{"compound": "orthorhombic BiCdSe2Br (101)", "space_group": "Pnma", "method": "r²SCAN+rVV10", "surface semilocal electron affinity [eV]": 4.40, "surface semilocal ionisation energy [eV]": 6.23}